PBE gives AlInPSb (Pmm2, no. 25) a cell volume of 111.2 Å³ and a number of atoms in the cell of 4.

vdW-DF3-opt2 predicts that Ir5Pt3 (P4/mmm) has a cell volume V of 117.5 Å³ and a number of atoms in the cell of 8.